Q: What does r²SCAN give for Tl₂AgPu₃O₁₂ [C2/m]?
A: The Pu spin moment magnitude (with SOC) is 0.95 Bohr magnetons and the total spin magnetic moment with spin-orbit coupling is 0.94 μB per formula unit.

Task: estimate the HSE result for VWCu₂ [Cmmm].
Answer: ΔEf 0.35 eV atom⁻¹

Q: What does LDA give for Ru5Ge [P2/m] (+1% uniaxial strain along [010])?
A: The electronic density of states near the Fermi level (within about 0.2 eV) is 1.082 states/eV per atom.

Q: What does r²SCAN give for a (100)-oriented CdZnP₄ surface [Pna2₁]?
A: The surface IP is 4.76 eV.

Task: estimate the r2SCAN+U result for Sr3Mn2O7 [I4/mmm].
Answer: electron density-of-states effective mass 1.6 m₀, effective density of states for electrons at T = 300 K 5.1e+19 cm⁻³, energy separation to the next conduction band of the same spin 0.00 eV, hole effective mass mh* 2.7 m₀, density of states effective mass of holes 4.7 m₀ and effective density of states in the valence band at 300 K 2.5e+20 cm⁻³

Q: What does r²SCAN give for a (011)-oriented Y₃Ag₃Ga₈ surface [Immm] (Ga-terminated, with Ga and Y beneath)?
A: The work function φ is 4.11 eV.

Q: What does r²SCAN give for Sc2TaCo3 [Cmmm]?
A: The second-order elastic constant C44 is 79.7 GPa, the second-order elastic constant C55 is 77.2 GPa and the second-order elastic constant C66 is 85.6 GPa.

Q: What does r2SCAN+rVV10 give for RbKLi₂Se₂ [P4mm]?
A: The hull distance is 5 meV per atom, the cohesive energy per atom is 3.13 eV atom⁻¹ and the theoretical density is 3.27 g/cc.

Q: What does EAM (force field) give for Fe₃Ni₂ [P3̄m1]?
A: The Voigt–Reuss–Hill shear modulus is 16.63 GPa, the VRH-averaged elastic modulus E is 47.53 GPa, the C11 is 146.6 GPa, the C12 is 111.2 GPa, the C13 is 67.47 GPa and the C33 is 217.9 GPa.
Measurements on Fe0.60Ni0.40 (alloy, Fm-3m) find a shear modulus of 72 GPa (paramagnetic-state modulus).

Task: estimate the HSE06 with spin-orbit coupling result for ZnIn₂SnSb₄ [I4̄2m].
Answer: minimum direct gap minus fundamental gap from HSE06 with spin-orbit coupling 0.00 eV and HSE06 band gap reduction due to spin-orbit coupling 0.26 eV

Q: What does r²SCAN give for BiOF [Pnma]?
A: The electron density-of-states effective mass is 0.90 m₀, the effective density of states for electrons at T = 300 K is 2.1e+19 cm⁻³, the CB1–CB2 separation is 0.47 eV, the hole effective mass mh* is 3.4 m₀, the density of states effective mass of holes is 5.2 m₀ and the effective density of states in the valence band at 300 K is 2.9e+20 cm⁻³.

Q: What does r2SCAN+rVV10 give for Rb₃H₂I [P3̄m1]?
A: The rubidium 4p occupation number per atom is 6.0, the centre of gravity of the occupied Rb 4p states with respect to the top of the valence band is -10.39 eV, the hydrogen 1s occupation number per atom is 1.6, the centre of gravity of the occupied H 1s states with respect to the top of the valence band is -0.24 eV, the iodine 5p occupation number per atom is 5.7 and the centre of gravity of the occupied I 5p states with respect to the top of the valence band is -1.28 eV.

Q: What does r²SCAN give for Ba₂AgIn₃Ga₄ [P4̄m2]?
A: The lightness (L*) is 81, the CIELAB a* (+ red, − green) is 1, the b* coordinate in CIELAB colour space is 1 and the CIELAB chroma C* is 1.

Q: What does r2SCAN+rVV10 give for TlCdFBr2 [P21/m] (+1% biaxial strain in the (001) plane)?
A: The V/N is 26.9 Å³/atom.

Q: What does r2SCAN shifted to the HSE06 gap give for Ca5Al6O14 [Cmc21]?
A: The E_onset (direct absorption, α = 1/μm) is 6.17 eV, the calculated absorption onset energy minus bandgap is 0.18 eV, the E_onset (direct absorption, α = 10/μm) is 7.19 eV, the direct absorption coefficient at 589 nm is 0.00 per μm and the ideal solar cell efficiency for a 0.5 μm thick absorber with direct absorption only is 0.0 %.

Q: What does r2SCAN+rVV10 give for magnesium tetraboride (MgB₄) [Pnma]?
A: The ΔEf is -0.17 eV atom⁻¹.
Measurements on it find a formation enthalpy of -105.1 kJ/mol (298 K).

Task: estimate the HSE result for Ca2AlTaO6 [Fm-3m].
Answer: calculated smallest direct gap 5.244 eV and mh* (harmonic average over directions) 1.097 m₀

Q: What does HSE06+SOC give for electrons as charge carriers in MgZnO₂ [P3m1]?
A: The peak τ-scaled power factor σS²/τ at 300 K is 2.3 ×10¹⁰ W/(m K² s), the peak τ-scaled power factor σS²/τ at 600 K is 6.2 ×10¹⁰ W/(m K² s) and the peak τ-scaled power factor σS²/τ at 900 K is 11 ×10¹⁰ W/(m K² s).

Q: What does r2SCAN+rVV10 with HSE06 band edges give for P-6m2 WN(10-10) on I-4 InPS4(100) (remark: this method failed a lab check: a barrier's change between two metals on one substrate)?
A: The n-SBH is 1.23 eV and the p-SBH is 2.24 eV.

Q: What does r2SCAN+rVV10 give for the (021) surface of stannous sulfide (SnS) [Cmcm] (Sn-terminated, with S beneath)?
A: The mean tensile surface stress (τ11 + τ22)/2 is 0.1 N/m.

Task: estimate the r2SCAN+rVV10 with HSE06 band edges result for an I4̄2d ZnSnAs₂(110)/R3̄m RbPrSe₂(101̄1) heterostructure (remark: 4f levels left out).
Answer: barrier height for holes going from ZnSnAs₂ to RbPrSe₂ 1.41 eV and barrier height for electrons going from RbPrSe₂ to ZnSnAs₂ -0.46 eV

Q: What does HSE give for NaTl₂InCl₆ [P2₁/c]?
A: The calculated Eg (direct) is 4.29 eV, the bandgap calculated with spin–orbit coupling (SOC) is 4.19 eV and the calculated min. direct gap (incl. SOC) is 4.27 eV.

Q: What does HSE give for Lu₄Se₅S [Pm]?
A: The V/N is 27.5 Å³/atom.

Task: estimate the HISS result for BaPt₂As [I4̄2d] (-3% [110] uniaxial strain).
Answer: E_strained − E_unstrained 2.436 meV per atom and axial stress under uniaxial loading (tensile positive) -0.953 GPa